r2SCAN meta-GGA predicts that Ba6Si [P-1] has a density of 3.66 g/cm³, a cohesive energy of 2.60 eV/atom and a states at Fermi level of 0.35 per eV per atom.